Computed values

DFT (r2SCAN) run on cubic perovskite BaFeO3, Cu_Fe, 1 in 7 (remark: doubtful: the cells may differ in a second way, such as a distortion that only some of them made, so their differences needn't come from the stated change) finished: lattice parameter along the a axis = 3.960 Å
PET-OMAD-S (machine-learned potential) run on LaLiGa (P6_3/mmc) finished: lowest zone-center optical phonon frequency (negative if imaginary) = 43.89 cm^-1
DFT (r2SCAN) run on TiPt2Cu2 (C2/m) finished: Fermi-level DOS projected onto Ti 3d orbitals (per eV per Ti atom) = 0.85, Fermi-level DOS projected onto Pt 5d orbitals (per eV per Pt atom) = 0.28, Fermi-level DOS projected onto Cu 3d orbitals (per eV per Cu atom) = 0.10
hybrid DFT (HSE06) run on NaCN2H (Pbcm) finished: electronic contribution to the dielectric constant = 2.45, index of refraction (n) = 1.57, birefringence δ = 0.296, optical reflectivity at photon energies below Eg = 0.049, electronic polarisability = 4.50 Å³ per formula unit
r2SCAN+rVV10 run on SrPdPtBi2 (P2_1/m) finished: minimum Pd–Bi interatomic distance = 2.70 Å, minimum Pt–Bi interatomic distance = 2.78 Å, minimum Sr–Pt interatomic distance = 3.17 Å
DFT (r2SCAN) run on LaCu2Si (R-3m) finished: interband contribution to ε2 at 0.5 eV = 47, interband contribution to ε2 at 0.75 eV = 40, interband contribution to ε2 at 1 eV = 27, interband contribution to ε2 at 1.25 eV = 16, interband contribution to ε2 at 1.5 eV = 15, interband contribution to ε2 at 2 eV = 15
r2SCAN+rVV10 run on K4H2S (I4_1/amd) finished: cell volume per atom = 27.4 A^3/atom
DFT (r2SCAN) run on AgAlO2 (P63/mmc), +3.38% shear strain between [11-20] and [0001] finished: calculated smallest valence-to-conduction band gap at the same k-point = 3.013 eV